First-principles data

Crystal, Space group, System, Method, Result
ordered Zr0.5Ti1.5PSe2, Pm, -, r2SCAN+D3(BJ), electronic DOS in a window of about ±0.4 eV centered on the Fermi energy 0.378 states/eV per atom; max. Γ phonon freq. (computed cell) 399.4 cm⁻¹; formation energy referenced to the R-3m phases of Ti2PSe2 and Zr2PSe2 18.18 meV/atom
CdCu2SiS2Te2, C2, [001] axis strained uniaxially by -1%, r²SCAN, wavenumber of the lowest-lying optical phonon at the Brillouin zone centre (negative if imaginary) 53.12 cm⁻¹